Task: estimate the r2SCAN, harmonic, at constant volume result for In6TeO12 [R-3].
Answer: harmonic heat capacity at 298 K by r2SCAN 367 J/(mol K)

Task: estimate the r2SCAN+rVV10 result for La5AsS5 [C2/m].
Answer: energy above hull 70 meV/atom, cohesive energy 5.92 eV/atom, states at Fermi level 0.33 per eV per atom, unenhanced Sommerfeld coefficient 8.6 mJ/(mol K²) and density 4.95 g/cm³

Task: estimate the DFT-r2SCAN result for Ba3WO6 (tribarium tungstate) [R-3].
Answer: vibrational entropy (50 K) 32 J/(mol K), vibrational entropy (100 K) 90 J/(mol K), vibrational entropy (200 K) 191 J/(mol K), vibrational entropy (298 K) 268 J/(mol K), vibrational entropy (600 K) 425 J/(mol K) and vibrational entropy (1000 K) 548 J/(mol K)

Task: estimate the a learned potential, harmonic, at constant volume, without any electrons' part, on a structure that the potential relaxed and DFT didn't result for PdCoAs4 [P2/m].
Answer: harmonic heat capacity at 298 K by a learned potential 138.0 J/(mol K)

Task: estimate the harmonic phonons (r2SCAN, with PBEsol+U's Born charges) result for Ni10Si3O16 [R-3m].
Answer: ratio of the lowest phonon gap's upper edge to its lower (1 if there is no gap) by r2SCAN 1.02, zero-point energy by r2SCAN 75.3 meV per atom, vibrational entropy at 298 K by r2SCAN 452 J/(mol K) and harmonic heat capacity at 298 K by r2SCAN 525 J/(mol K)

Q: What does DFT-r2SCAN give for Nb10Ba9O30 [P-1]?
A: The energy above hull is 0.0 meV/atom, the cohesive energy is 6.55 eV/atom, the states at Fermi level is 0.24 per eV per atom, the unenhanced Sommerfeld coefficient is 27.9 mJ/(mol K²) and the density is 6.46 g/cm³.

Q: What does DFT-r2SCAN give for Fe5LaP3 [Cmcm]?
A: The energy above hull is 25 meV/atom, the cohesive energy is 4.76 eV/atom, the states at Fermi level is 0.51 per eV per atom, the unenhanced Sommerfeld coefficient is 10.89 mJ/(mol K²) and the density is 6.54 g/cm³.

Q: What does DFT-r2SCAN give for ZnPtPd2 [P4/mmm]?
A: The energy above hull is 35 meV/atom, the cohesive energy is 4.18 eV/atom, the states at Fermi level is 0.50 per eV per atom, the unenhanced Sommerfeld coefficient is 4.72 mJ/(mol K²), the density is 13.59 g/cm³ and the formation energy with spin-orbit coupling is -0.340 eV/atom.

Task: estimate the DFT-r2SCAN result for Ti2CTe [P6_3/mmc].
Answer: energy above hull 88 meV/atom, cohesive energy 5.65 eV/atom, states at Fermi level 0.32 per eV per atom, unenhanced Sommerfeld coefficient 3.00 mJ/(mol K²), density 6.47 g/cm³ and formation energy with spin-orbit coupling -0.834 eV/atom

Task: estimate the DFT-r2SCAN result for Nb4FeGe [P4/mcc].
Answer: energy above hull 91 meV/atom, cohesive energy 5.89 eV/atom, states at Fermi level 0.80 per eV per atom, unenhanced Sommerfeld coefficient 11.34 mJ/(mol K²) and density 8.37 g/cm³

Q: What does DFT-r2SCAN give for LaLiSi [P-62m]?
A: The energy above hull is 0.0 meV/atom, the cohesive energy is 4.01 eV/atom, the states at Fermi level is 0.03 per eV per atom, the unenhanced Sommerfeld coefficient is 0.18 mJ/(mol K²) and the density is 4.08 g/cm³.

Task: estimate the PBEsol+DMFT result for V8N [P4_2/mnm].
Answer: electronic heat capacity coefficient γ 27.243 mJ/(mol K²)

Task: estimate the DFT-r2SCAN result for Sc2NiRu [P4/mmm].
Answer: energy above hull 0.0 meV/atom, cohesive energy 5.34 eV/atom, states at Fermi level 0.34 per eV per atom, unenhanced Sommerfeld coefficient 3.16 mJ/(mol K²) and density 6.50 g/cm³

Q: What does PET-MAD, harmonic, at constant volume, on a structure that the potential relaxed and DFT didn't give for WHfBaO6 [Pnnm]?
A: The harmonic heat capacity at 298 K by a learned potential is 174.6 J/(mol K).

Q: What does DFT-r2SCAN give for NiZr3Hf3Sb2 [P-62m]?
A: The energy above hull is 0.0 meV/atom, the cohesive energy is 5.75 eV/atom, the states at Fermi level is 0.60 per eV per atom, the unenhanced Sommerfeld coefficient is 12.69 mJ/(mol K²), the density is 9.80 g/cm³ and the formation energy with spin-orbit coupling is -0.650 eV/atom.

Q: What does DFT-r2SCAN give for Al2Au7Ag [I4/mmm]?
A: The energy above hull is 8 meV/atom, the cohesive energy is 3.61 eV/atom, the states at Fermi level is 0.29 per eV per atom, the unenhanced Sommerfeld coefficient is 6.7 mJ/(mol K²), the density is 14.19 g/cm³ and the formation energy with spin-orbit coupling is -0.217 eV/atom.

Q: What does PET-MAD, harmonic, on a structure that the potential relaxed and DFT didn't give for CuGa3O5 [P21/m]?
A: The ratio of the lowest phonon gap's upper edge to its lower (1 if there is no gap) by a learned potential is 1, the zero-point energy by a learned potential is 68.6 meV per atom and the vibrational entropy at 298 K by a learned potential is 171.0 J/(mol K).

Q: What does r2SCAN, harmonic give for PtCs [P6_3/mmc]?
A: The ratio of the lowest phonon gap's upper edge to its lower (1 if there is no gap) by r2SCAN is 1, the zero-point energy by r2SCAN is 12.7 meV per atom and the vibrational entropy at 298 K by r2SCAN is 116.2 J/(mol K).

Task: estimate the DFT-r2SCAN result for Ni9Mg2Ce [R-3m].
Answer: energy above hull 0.0 meV/atom, cohesive energy 4.34 eV/atom, states at Fermi level 0.74 per eV per atom, unenhanced Sommerfeld coefficient 20.8 mJ/(mol K²) and density 7.58 g/cm³

Q: What does DFT-r2SCAN give for Hf4ZrPd [P4/mmm]?
A: The energy above hull is 49 meV/atom, the cohesive energy is 6.09 eV/atom, the states at Fermi level is 0.92 per eV per atom, the unenhanced Sommerfeld coefficient is 13.02 mJ/(mol K²), the density is 11.99 g/cm³ and the formation energy with spin-orbit coupling is -0.218 eV/atom.

Task: estimate the DFT-r2SCAN result for AlOsNbLi [F-43m].
Answer: energy above hull 0.0 meV/atom, cohesive energy 5.34 eV/atom, states at Fermi level 0.68 per eV per atom, unenhanced Sommerfeld coefficient 6.40 mJ/(mol K²), density 9.05 g/cm³ and formation energy with spin-orbit coupling -0.408 eV/atom

Q: What does DFT-r2SCAN give for MnGe [P213]?
A: The specific heat at 300 K is 0.394 J/(g K) and the electrons part of heat capacity is 0.6 J/(mol K).

Q: What does DFT-r2SCAN give for Au4Cu5 [I4/mmm]?
A: The energy above hull is 9 meV/atom, the cohesive energy is 3.73 eV/atom, the states at Fermi level is 0.26 per eV per atom, the unenhanced Sommerfeld coefficient is 5.49 mJ/(mol K²), the density is 14.3 g/cm³ and the formation energy with spin-orbit coupling is -0.054 eV/atom.

Q: What does r2SCAN+rVV10 give for AlNaRb2As2 [Ibam]?
A: The isochoric heat capacity (50 K) is 61.2 J/(mol K), the isochoric heat capacity (100 K) is 105.6 J/(mol K), the isochoric heat capacity (200 K) is 134.4 J/(mol K), the isochoric heat capacity (298 K) is 142.2 J/(mol K), the isochoric heat capacity (600 K) is 147.6 J/(mol K) and the isochoric heat capacity (1000 K) is 148.8 J/(mol K).

Task: estimate the r2SCAN+U+rVV10 result for NH4Ni(HCO2)Cl2 [C2/c].
Answer: vibrational entropy (50 K) 18 J/(mol K), vibrational entropy (100 K) 60 J/(mol K), vibrational entropy (200 K) 140 J/(mol K), vibrational entropy (298 K) 200 J/(mol K), vibrational entropy (600 K) 329 J/(mol K) and vibrational entropy (1000 K) 444 J/(mol K)

Q: What does r2SCAN+rVV10 give for TmO2H2Cl [Pnma]?
A: The vibrational entropy (50 K) is 8.4 J/(mol K), the vibrational entropy (100 K) is 28.8 J/(mol K), the vibrational entropy (200 K) is 70.8 J/(mol K), the vibrational entropy (298 K) is 105.6 J/(mol K), the vibrational entropy (600 K) is 183.6 J/(mol K) and the vibrational entropy (1000 K) is 247.8 J/(mol K).

Q: What does DFT-r2SCAN give for InMg4Ca5 [P4/mmm]?
A: The energy above hull is 47 meV/atom, the cohesive energy is 2.15 eV/atom, the states at Fermi level is 0.72 per eV per atom, the unenhanced Sommerfeld coefficient is 16.9 mJ/(mol K²) and the density is 2.24 g/cm³.

Task: estimate the DFT-r2SCAN result for Cu5Sn4 with Fe on 6 of 15 Cu sites.
Answer: volume change on forming from the elements -7.14 %, heat of formation 0.00565 eV/atom and energy above competing phases 0.040 eV/atom

Q: What does DFT-r2SCAN give for CsN2H5 [Pnma]?
A: The vibrational entropy (50 K) is 26.4 J/(mol K), the vibrational entropy (100 K) is 59.2 J/(mol K), the vibrational entropy (200 K) is 111.2 J/(mol K), the vibrational entropy (298 K) is 150.4 J/(mol K), the vibrational entropy (600 K) is 233.6 J/(mol K) and the vibrational entropy (1000 K) is 305.6 J/(mol K).

Q: What does DFT-r2SCAN give for YAG (YAG) (Y3Al5O12)?
A: The vibrational entropy (50 K) is 8 J/(mol K), the vibrational entropy (100 K) is 46 J/(mol K), the vibrational entropy (200 K) is 164 J/(mol K), the vibrational entropy (298 K) is 284 J/(mol K), the vibrational entropy (600 K) is 568 J/(mol K) and the vibrational entropy (1000 K) is 806 J/(mol K).

Q: What does PET-OMAD-S (machine-learned potential) give for PtRh [Pmmn]?
A: The lowest optical phonon at the zone centre (negative if imaginary) is 103.0 cm⁻¹, the mean linear thermal expansion coefficient at 300 K is 8.932 10⁻⁶/K, the mean Grüneisen parameter at 300 K is 2.682, the heat capacity at constant pressure at 300 K is 48.58 J/(mol K) and the entropy at 298.15 K is 68.54 J/(mol K).

Q: What does PBEsol+DMFT give for Al2NiCo [P4/mmm]?
A: The electronic heat capacity coefficient γ is 8.324 mJ/(mol K²).